DFT results

Mg2PSe (space group R3m, No. 160)
functional: r²SCAN
average on-site harmonic force constant for magnesium: 74 N/m
average on-site harmonic force constant for phosphorus: 130 N/m
average on-site harmonic force constant for selenium: 76 N/m

Pd7Cu3 (space group C2/m), neutral O interstitial, 30-atom cell
functional: r²SCAN+D3(BJ)
electronic density of states near the Fermi level (within about 0.4 eV): 0.938 states/eV per atom

Eu4OBr6 (space group P63mc, No. 186)
functional: r²SCAN+rVV10
principal EFG component Vzz at the O site: 0.57 ×10²¹ V/m²
electric field gradient asymmetry η at the oxygen nucleus: 0.00
O quadrupolar coupling constant CQ (absolute value): 0.352 MHz
highest NQR transition frequency for O: 0.106 MHz

Zr4IrAu (space group F-43m, No. 216), 193Ir Mössbauer spectrum
functional: r²SCAN
isomeric shift of iridium referred to Ir metal: 2.61 mm/s

HfZrIr (space group Pnma, No. 62)
functional: r²SCAN
DOS at EF: 0.72 per eV per atom

V2GaSn2 (space group Cmce, No. 64)
functional: r²SCAN
per-atom electron population of the occupied V(3d) states: 4.0
EF-referenced center of mass of the occupied V 3d partial DOS: -1.74 eV
per-atom electron population of the occupied Ga(4s) states: 1.2
EF-referenced center of mass of the occupied Ga 4s partial DOS: -6.80 eV
per-atom electron population of the occupied Ga(4p) states: 2.2
EF-referenced center of mass of the occupied Ga 4p partial DOS: -3.98 eV

ScMoO4F (space group Pnma, No. 62)
functional: G₀W₀@r²SCAN
calculated minimum direct gap minus fundamental gap from G0W0, excluding exciton binding: 0.00 eV

LaAgInGa2 (space group I-4m2)
functional: r²SCAN
interband contribution to ε2 at 0.5 eV: 31
interband contribution to ε2 at 0.75 eV: 32
interband contribution to ε2 at 1 eV: 35
interband contribution to ε2 at 1.25 eV: 33
interband contribution to ε2 at 1.5 eV: 23
interband contribution to ε2 at 2 eV: 23

Hf5Sn3Se (space group P63/mcm)
functional: r²SCAN
interband contribution to ε2 at 3 eV: 14
interband contribution to ε2 at 5 eV: 12

1L-CdCl2/1L-BiOBr
functional: r²SCAN+rVV10
adhesion energy: 9.75 meV/Å^2
interlayer distance d: 3.39 Å
interfacial dipole step ΔV: -0.0463 eV

Sc2NbWC3H (space group R3m, No. 160), compare: mixture
functional: BEEF-vdW
DFT formation energy E_form (BEEF-vdW): -0.515 eV/atom
BEEF-vdW ensemble spread in E_form: 0.151 eV/atom
ensemble spread of the energy of decomposition into competing phases: 13 meV/atom
fraction of the ensemble in which it is lower in energy than the mixture of competing phases: 28 %

MgRuIrSi (space group F-43m, No. 216)
functional: r²SCAN
G: 113 GPa
Young's modulus: 291 GPa
Poisson's ratio: 0.29
mass density: 10.9 g/cm3
bulk modulus B: 228 GPa
A^U: 0.18